Simulation summary

Rb2VO(P2O7) (Pnma, orthorhombic) / r²SCAN+U / energy above the hull (EAH) 7 meV/atom / crystallographic density Dx 3.19 g/cm^3
PuOF2 (C2/c, monoclinic) / DFT-r2SCAN / energy above the hull (EAH) 86 meV/atom / atomization energy per atom 5.65 eV/atom / crystallographic density Dx 7.65 g/cm^3 / energy of formation including the spin-orbit interaction -3.725 eV/atom
SrPd4P2 (P42/mnm, tetragonal) / DFT-r2SCAN / resistivity at 300 K with current parallel to a 63 μΩ cm / c-axis resistivity at 300 K 35 μΩ cm
YNbO4 (010)/cubic C (110) interface / r²SCAN+rVV10 with HSE06 band edges / valence band offset of the film with respect to the substrate -2.42 eV / conduction band offset of the film with respect to the substrate -2.54 eV
Sr2Mg3Zn6 (Cmmm, orthorhombic) / DFT-r2SCAN / minimum Zn–Zn interatomic distance 2.37 angstrom / nearest-neighbour bond length d(Mg–Zn) 2.77 angstrom / nearest-neighbour bond length d(Sr–Zn) 3.44 angstrom
Sn2OClF (Cmme, orthorhombic) / DFT-r2SCAN / per-atom electron population of the occupied Cl(3p) states 5.5 / band center ε_3p − E_VBM of occupied Cl states -2.46 eV / per-atom electron population of the occupied F(2p) states 5.6 / band center ε_2p − E_VBM of occupied F states -4.96 eV
Ba2SrF6 (Immm, orthorhombic) / WC / ΔHf -4.05 eV/atom
PdCuO2 (C2/m, monoclinic) / MACE-MPA-0 (machine-learned potential) / average volume per atom 13.6 A^3/atom
Cd2Ge3O8 (C2/m, monoclinic), uniaxially strained by +2.4% along [100] / TASK (remark: doubtful) / directionally averaged hole effective mass (harmonic mean) 1.933 m0
CuPt3O4 (Cmmm), (021) surface / r²SCAN+rVV10 / WF 5.86 eV
Hg2SnSe4 (I-4, tetragonal), p-type transport / r²SCAN+SOC (remark: The undoped crystal's own electrons and holes change the coefficient by 10 μV/K or more up to 10¹⁸ per cm³ at 600 K and up to 10¹⁹ at 900 K, and the second set's often at heavier doping and lower temperature too. Those values, of which some even have their sign reversed, hang on the gap, and on giving electrons and holes the same relaxation time. r2SCAN usually makes a gap too narrow. HSE06 gives these bands a gap of 0.91 eV) / Seebeck coefficient S at T = 900 K and doping concentration 1e+18 cm⁻³ -109 μV/K / Seebeck coefficient S at T = 900 K and doping concentration 1e+19 cm⁻³ 420 μV/K / Seebeck coefficient S at T = 900 K and doping concentration 1e+20 cm⁻³ 300 μV/K / Seebeck coefficient S at T = 900 K and doping concentration 1e+21 cm⁻³ 146 μV/K
Ca3MgSc3Se8 (R-3m, rhombohedral) / DFT-r2SCAN / imaginary part of the interband dielectric function at 0.5 eV 0.19 / imaginary part of the interband dielectric function at 0.75 eV 0.11 / imaginary part of the interband dielectric function at 1 eV 1.0 / imaginary part of the interband dielectric function at 1.25 eV 0.26 / imaginary part of the interband dielectric function at 1.5 eV 0.14 / imaginary part of the interband dielectric function at 2 eV 0.28
Ca2NbPt3Si4 (P-4m2, tetragonal) / DFT-r2SCAN / incompressibility 132 GPa
CoRhIO6 (P-31c, trigonal) / DFT-r2SCAN / magnitude of the Co spin magnetic moment with spin-orbit coupling 2.59 μ_B
Mn2Pd (C2/m) / DFT-r2SCAN / crystallographic density Dx 8.14 g/cm^3 / energy above the convex hull of competing phases 31 meV/atom / atomization energy per atom 3.85 eV/atom / N(EF) 0.47 per eV per atom
La2InSe (Cmcm, orthorhombic) / r²SCAN+rVV10 / Fermi-level DOS projected onto La 5d orbitals (per eV per La atom) 0.80 / Fermi-level DOS projected onto La 4f orbitals (per eV per La atom) 0.10 / Fermi-level DOS projected onto In 5s orbitals (per eV per In atom) 0.014 / Fermi-level DOS projected onto In 5p orbitals (per eV per In atom) 0.46 / Fermi-level DOS projected onto Se 4p orbitals (per eV per Se atom) 0.039